Computed values

According to DFT-r2SCAN, FrIO4 (I4_1/a) has a ΔHf of -0.72 eV atom⁻¹.

As measured, CeTe (Fm-3m) has a formation enthalpy of -72 kcal/mol (298 K). According to DFT-PBE, NaCl-type CeTe has a ΔHf of -1.38 eV atom⁻¹.

Measurements on Sb4O6 (solid I) find a formation enthalpy of -1417.1 kJ/mol (298 K). According to r2SCAN+rVV10, Sb2O3 (Cc) has a ΔHf of -1.43 eV atom⁻¹.

According to r2SCAN+U, FeCoLiO3 (C2/m) has a ΔHf of -1.65 eV atom⁻¹.

At the DFT-PBEsol level, SrLiPo3 (Cmcm) shows a ΔHf of -0.82 eV atom⁻¹.

According to PET-OMat-S (machine-learned potential), NiCuAl3 (P3m1) has a ΔHf of -0.43 eV atom⁻¹.

According to r2SCAN+rVV10, TaLuC (P3m1) has a ΔHf of -0.45 eV atom⁻¹.

According to DFT-r2SCAN, Ti3Te (Pm-3n) (spin-restricted) has a ΔHf of -0.37 eV atom⁻¹.

At the DFT-r2SCAN level, Ni4Ge3P9 (P1) (spin-restricted) shows a ΔHf of -0.30 eV atom⁻¹.

At the DFT-r2SCAN level, ReW (Pm-3m) shows a ΔHf of 0.07 eV atom⁻¹.

At the DFT-PBE level, Bi2SnZr5 (C2/c) shows a ΔHf of -0.42 eV atom⁻¹.

According to DFT-PBEsol, WMoCuAl5 (P4/mmm) has a ΔHf of -0.20 eV atom⁻¹.

At the DFT-r2SCAN level, SnRh (P2_1/c) shows a ΔHf of -0.43 eV atom⁻¹.

At the DFT-PBEsol level, Th3B2C3 (P2/m) shows a ΔHf of -0.42 eV atom⁻¹.

At the r2SCAN+rVV10 level, CrS2H (R3m) shows a ΔHf of -0.69 eV atom⁻¹.

According to DFT-r2SCAN, MgLi2GeSe4 (I-4) has a ΔHf of -1.06 eV atom⁻¹.

According to PET-MAD-S 1.6 (machine-learned potential), AgSc3N (Pm-3m) has a ΔHf of -1.07 eV atom⁻¹.

When KCrCl3 (phase not stated) is measured, the formation enthalpy is -203.7 kcal/mol, or -1.767 eV/atom. At the r2SCAN+U+rVV10 level, KCrCl3 (C2/c) shows a ΔHf of -1.72 eV atom⁻¹.

At the r2SCAN+rVV10 level, ordered In0.5Ga0.5SiTe3 (R3) shows a ΔHf of -0.24 eV atom⁻¹.

At the r2SCAN+rVV10 level, NbNS (Pmmn) shows a ΔHf of -1.05 eV atom⁻¹.

According to r2SCAN+rVV10, Fe2PbCaO6 (C2/m) has a ΔHf of -1.71 eV atom⁻¹.

At the PET-OMAD-S (machine-learned potential) level, ordered Hf0.25Zr0.75C (Pm-3m) shows a ΔHf of -0.95 eV atom⁻¹.

According to r2SCAN+rVV10, ZnYSi (P-6m2) has a ΔHf of -0.73 eV atom⁻¹.

According to rev-vdW-DF2, Pd2Ta (Immm) has a ΔHf of -0.48 eV atom⁻¹.

According to DFT-PBE, SnHfSr2O6 (I4/m) (remark: doubtful: it includes the strain energy of another functional's geometry) has a ΔHf of -2.76 eV atom⁻¹.

According to r2SCAN+rVV10, Ba3P2Se8 (C2/c) has a ΔHf of -1.30 eV atom⁻¹.

At the r2SCAN+D4 level, ordered Si3I0.5Br0.5 (Pm) (spin-restricted) shows a ΔHf of -0.16 eV atom⁻¹.

According to r2SCAN+rVV10, TiPO3F3 (P-1) (spin-restricted) has a ΔHf of -3.07 eV atom⁻¹.

According to DFT-PBE, Os2TaB (Pnma) has a ΔHf of -0.32 eV atom⁻¹.

According to r2SCAN+U, Cr2VO6 (Fdd2) has a ΔHf of -2.24 eV atom⁻¹.

At the DFT-r2SCAN level, ordered Mg0.5Hg0.5Pt (P4/mmm) shows a ΔHf of -0.52 eV atom⁻¹.

At the DFT-r2SCAN level, Ba2Ti2O5 (P4/mmm) shows a ΔHf of -3.14 eV atom⁻¹.